Computed values

compound, space group, case, functional, remark, result
a-In40O60, -, "La substituting for In (La_In), mean value for the sites sampled", hybrid DFT (HSE06), this method failed its lab check; a learned potential made the glass, transition level above valence band (+1/0) 0.69 eV; transition level below conduction band (+1/0) 1.43 eV
amorphous Al2O3, -, "Ba on Al's site, mean over sites", DFT (r2SCAN), the same calculation in HSE06 failed its lab check; a learned potential made the glass, transition level above valence band (0/-1) 0.39 eV
cubic BaSr3F8, Pm-3m, Ba vacancy (V_Ba), r²SCAN with HSE06 band edges, further charges may be stable, transition level above valence band (-1/-2) 3.24 eV; transition level below conduction band (-1/-2) 5.39 eV
monoclinic Cu2SiSe3, Cc, Se self-interstitial (Se_i), DD-RSH-CAM, further charges may be stable, transition level above valence band (0/-2) 1.51 eV; transition level below conduction band (0/-2) 0.28 eV
CuNbO3, P21/c, "F on O's site, site 4e at 0.25 0.62 0.01", hybrid DFT (HSE06), further charges may be stable, transition level above valence band (+1/0) 1.82 eV; transition level below conduction band (+1/0) 0.00 eV
C-type Y2O3, -, complex formed by Zr substituting for Y and Hf substituting for Y (Zr_Y–Hf_Y), PBE0, -, transition level above valence band (+2/+1) 5.20 eV; transition level above valence band (+1/0) 5.33 eV; transition level above valence band (0/-1) 5.82 eV
cubic Sc2O3, Ia-3, Al on Sc's site next to a vacancy of Sc, DFT (r2SCAN), the host may rearrange around Al_Sc–v_Sc(+2); the host may rearrange around Al_Sc–v_Sc(+1), transition level above valence band (+2/+1) 0.07 eV
hexagonal La2O3, -, complex formed by Zr substituting for La and Al substituting for La (Zr_La–Al_La), hybrid DFT (HSE06), -, transition level above valence band (+1/-1) 4.67 eV; transition level below conduction band (+1/-1) 0.64 eV
cubic Mg6TiO8, Fm-3m, H interstitial (H_i), hybrid DFT (HSE06), -, transition level above valence band (+1/0) 4.29 eV; transition level below conduction band (+1/0) 1.18 eV
tetragonal BaLa2PtO5, P4/mbm, La vacancy (V_La), hybrid DFT (HSE06), -, transition level above valence band (-2/-3) 0.67 eV; transition level below conduction band (-2/-3) 3.00 eV
tetragonal NdBi2O4I, P4/mmm, F substituting for O (F_O), hybrid DFT (HSE06), further charges may be stable; 4f levels left out, transition level above valence band (+1/0) 2.04 eV; transition level below conduction band (+1/0) 0.00 eV
chalcopyrite MgSiP2, -, antisite Si on the Mg sublattice (Si_Mg), r²SCAN with HSE06 band edges, further charges may be stable, transition level above valence band (+2/+1) 1.27 eV; transition level below conduction band (+2/+1) 0.73 eV; transition level above valence band (+1/0) 1.64 eV; transition level below conduction band (+1/0) 0.36 eV